DFT results

Compound; Space group; System; Theory; Remark; Result
Ca4YSe5; No. 87; -; r²SCAN+rVV10; -; heat of formation -2.3 eV per atom
HoRh3C; No. 221; n-type conduction; r²SCAN+SOC; The undoped crystal's own electrons and holes change the coefficient by 10 μV/K or more up to 10²¹ per cm³ at 300 K, up to 10²¹ at 600 K and up to 10²¹ at 900 K, and the second set's often at heavier doping and lower temperature too. Those values hang on the overlap, and on giving electrons and holes the same relaxation time. r2SCAN can close a real gap. In the DFT code and without spin-orbit coupling, HSE06 gives these bands no gap; "S at carrier concentration 1e+18 cm⁻³ and T = 900 K -5 μV K⁻¹; S at carrier concentration 1e+19 cm⁻³ and T = 900 K -5 μV K⁻¹; S at carrier concentration 1e+20 cm⁻³ and T = 900 K -8 μV K⁻¹; S at carrier concentration 1e+21 cm⁻³ and T = 900 K -28 μV K⁻¹"
C54-TiSi2(311) contact on Si(111) with Ga_Si at the interface; -; 1.3·10¹⁴ at./cm²; HSE06; "the contact is strongly strained; the reference site may not be converged; an idealized interface; the same calculation in r2SCAN failed its lab check"; "energy of segregation from the silicon interior to the interface -1.35 eV; segregation energy referenced to the C54-TiSi2 interior (negative favours the interface) -0.79 eV; ΔE_part (C54-TiSi2 − Si) -0.56 eV"
Sc4NiAl12; Im-3m; -; r2SCAN; -; g(EF) 0.29 per eV per atom
CsTlGeO2Se; No. 2; -; r²SCAN+rVV10; -; "E_above_hull 85 meV atom⁻¹; cohesive energy 3.95 eV per atom; mass density 5.78 g cm⁻³; ΔHf (incl. SOC) -1.333 eV per atom"
Sr5Pd2Au; No. 140; -; r2SCAN; -; "EFG tensor eigenvalue Vzz for Pd -7.31 ×10²¹ V/m²; EFG asymmetry parameter η at the Pd site 0.23; absolute value of the nuclear quadrupole coupling constant of palladium 117 MHz; frequency of the uppermost Pd NQR line 34.6 MHz"
Mg2InNpO6; No. 146; -; r2SCAN; -; "shortest Mg–O distance 2.03 Å; shortest In–O distance 2.14 Å; shortest Np–O distance 2.14 Å"
Y2PdPt4Al3; No. 115; -; r2SCAN; -; "ε2 at 0.5 eV excluding the intraband (Drude) term 86; ε2 at 0.75 eV excluding the intraband (Drude) term 55; ε2 at 1 eV excluding the intraband (Drude) term 39; ε2 at 1.25 eV excluding the intraband (Drude) term 26; ε2 at 1.5 eV excluding the intraband (Drude) term 21; ε2 at 2 eV excluding the intraband (Drude) term 16"
HfPd6Pt; P4/mmm; -; r2SCAN; -; "average partial charge on hafnium by Bader partitioning 1.87 e; average partial charge on palladium by Bader partitioning -0.26 e; average partial charge on platinum by Bader partitioning -0.30 e"
ZrSi2C3; Imm2; +1.5% uniaxial strain along [010]; PET-OMAD-S (machine-learned potential); -; softest optical mode frequency at q = 0 (negative if unstable) 177.4 1/cm
Sr4Mn3O8Cl2; I4/mmm; -; r²SCAN+U; -; "EFG tensor eigenvalue Vzz for Cl 0.37 ×10²¹ V/m²; EFG asymmetry parameter η at the Cl site 0.00; absolute value of the nuclear quadrupole coupling constant of chlorine 0.727 MHz; frequency of the uppermost Cl NQR line 0.363 MHz"
CsKCo2Br6; No. 15; -; r²SCAN+U+rVV10; -; "E_above_hull 57 meV atom⁻¹; mass density 3.66 g cm⁻³"